Computed values

Br12Sr3Tl5 (space group P-62m); r2SCAN+rVV10; unit-cell volume (Z = 1): 683.8 Å³
BY (space group R-3m); r2SCAN+rVV10; unit-cell volume (hexagonal axes, Z = 6): 204.8 Å³; volume per atom: 17.07 Å³
At2BaH2MgO2 (space group Cm); DFT-HSE06; unit-cell volume: 395.2 Å³; number of formula units Z: 2
CdIn6W3Zn2 (space group Fmmm); vdW-DF3-opt2; unit-cell volume (Z = 4): 882.6 Å³; volume per atom: 18.39 Å³
MnCo3Pd2Ni2 (space group P-4m2); PET-OMat-S (machine-learned potential); unit-cell volume: 99.06 Å³; number of formula units Z: 1; volume per atom: 12.38 Å³
Hg2SO4 (space group P2/c); DFT (LDA); unit-cell volume: 221.8 Å³; number of atoms in the cell: 14
Ti2CuAl (space group Cmmm); DFT-PBE; unit-cell volume: 122.9 Å³; number of formula units Z: 2; volume per atom: 15.37 Å³
SrCaSn2TeS3 (space group Pm); MS-B86bl; unit-cell volume: 234.8 Å³; number of formula units Z: 1; volume per atom: 29.34 Å³
ordered Cs0.5K1.5CuP (space group Pm); r2SCAN+rVV10; unit-cell volume: 217.4 Å³; number of atoms in the cell: 8; volume per atom: 27.18 Å³
Al2Se2Te3 (space group Cm); DFT (LDA); unit-cell volume (14 atoms): 376.4 Å³; volume per atom: 26.89 Å³
C2NO3Y6 (space group C2/m); SevenNet-0 (machine-learned potential); unit-cell volume (24 atoms): 363.3 Å³; volume per atom: 15.14 Å³
Br12Rb3Sn4 (space group Im-3); r2SCAN+rVV10; unit-cell volume: 1434 Å³; number of atoms in the cell: 38
Pt6SnW (space group P4/mmm); DFT-PBEsol; unit-cell volume: 125.1 Å³; number of atoms in the cell: 8; volume per atom: 15.64 Å³
Li6Ni13O32Si6 (space group P-1); r2SCAN+U; unit-cell volume: 509.0 Å³; number of atoms in the cell: 57; volume per atom: 8.930 Å³
Ba2HoSbO6 (space group Fm-3m); OFR2 (remark: not the ground state); unit-cell volume: 594.1 Å³; number of atoms in the cell: 40; volume per atom: 14.85 Å³
Hf3TaP (space group Pm-3m); MACE-MPA-0 (machine-learned potential); unit-cell volume: 106.8 Å³; number of formula units Z: 1